[PBEsol+DMFT] Ge4NbTi2Zr3 (Amm2): electronic specific heat coefficient = 22.82 mJ/(mol K²)
[PET-MAD, harmonic, at constant volume, on a structure that the potential relaxed and DFT didn't] GeO6Zr2 (C2/c): harmonic vibrational heat capacity at T = 298 K using a machine-learning force field (MLFF) = 163.8 J/(mol K)
[r2SCAN+U] Cr2O6SnSr (R3): vibrational entropy at 50 K = 8 J/(mol K), vibrational entropy at 100 K = 36 J/(mol K), vibrational entropy at 200 K = 108 J/(mol K), vibrational entropy at 298 K = 176 J/(mol K), vibrational entropy at 600 K = 325 J/(mol K), vibrational entropy at 1000 K = 447 J/(mol K)
[PBEsol+DMFT] CuOSZn (P3m1): electronic specific heat coefficient = 3.528 mJ/(mol K²)